- Cu3Mg2SbO6 in R-3c: DFT-r2SCAN max. polar LO freq. 774 cm-1
- La3P2Te in C2/m: DFT-r2SCAN theoretical density 5.62 g cm⁻³, signed distance to the hull of all other phases (positive above) 22 meV per atom, E$_{coh}$ 5.35 eV per atom, density of states at the Fermi level 0.35 per eV per atom
- CuScHfS$_4$ in No. 74, Sc on the Hf site (ScHf), growth conditions most conducive to defect formation: r²SCAN with HSE06 band edges formation energy in the 0 charge state with the Fermi level at the valence band maximum 0.56 eV, formation energy in the -1 charge state with the Fermi level at the valence band maximum 0.57 eV
- Tl$_2$BaTcI$_8$ in No. 2: r²SCAN+rVV10 net spin moment 0.00 μ_B/atom
- Ca$_2$Y$_4$SO$_7$ in No. 160: r²SCAN-L (remark: doubtful) direction-averaged hole mass m$_h$ (harmonic mean) 1.589 m₀
- BaGaSbO$_5$ in No. 15: DFT-r2SCAN m$_h$ at 7° to [001] 2.1 m₀, effective hole mass along a direction tilted 7° from the normal to the b–c plane 4.1 m₀, hole effective mass along the b axis 7.8 m₀
- YSc$_4$Ru$_5$ in No. 123: DFT-r2SCAN average Y Bader charge 1.45 e, average Sc Bader charge 1.49 e, average Ru Bader charge -1.48 e
- Pt$_8$Zn$_2$Sb in No. 12: DFT-r2SCAN ε$_2$^inter(0.5 eV) 86, ε$_2$^inter(0.75 eV) 56, ε$_2$^inter(1 eV) 50, ε$_2$^inter(1.25 eV) 38, ε$_2$^inter(1.5 eV) 32, ε$_2$^inter(2 eV) 24
- BaB$_2$S$_4$ in No. 9: DFT-r2SCAN energy above the ground-state hull 0.0 meV per atom, E$_{coh}$ 4.90 eV per atom, theoretical density 3.15 g cm⁻³
- C₁₆H₁₅AgN₄O₃S in P1̄, triclinic: r²SCAN + spin-orbit coupling r2SCAN E$_g$ w/ SOC 2.48 eV
- BeCdSn$_2$P$_4$ in No. 82: DFT-r2SCAN fixed-lattice dE_CBM/dT at 300 K -0.23 meV/K, ZPR_c at fixed lattice constants -42 meV, CBM renormalization at 300 K without thermal expansion -88 meV
- monoclinic ZrS$_3$ (001) on a bixbyite Ho$_2$O$_3$ (110) substrate: r²SCAN+rVV10 with HSE06 band edges (remark: 4f levels left out) VBO (film relative to the substrate) -0.73 eV, CBO (film relative to the substrate) -4.30 eV